First-principles data

compound	space group	case	expt.	method	result
rhombohedral Bi	R-3m	-	a = 4.546, c = 11.862 Å (hexagonal axes, 298 K, asymmetric X-ray film method)	vdW-DF2	lattice constant a 4.711 Å; lattice constant c 13.163 Å
In4Se3S	-	Sb substituting for Se (site 3 of 3) in a sheet, 1 in 12	-	r2SCAN meta-GGA	lattice constant a 4.039 Å; lattice constant b 6.996 Å; height between the outermost atoms 5.416 Å; mean distance from the doped site to its 3 nearest neighbours 2.764 Å; change in area per atom 2.148 %
tetragonal Mo<sub>5</sub>Si<sub>3</sub>	-	-	a = 9.62 Å (tI32)	revPBE+D3	lattice constant a 9.539 Å; lattice constant c 4.826 Å
NaCl-type TmTe	-	explicit 4f valence electrons	a = 6.33 Å (NaCl structure)	PBEsol+U	lattice constant a 6.272 Å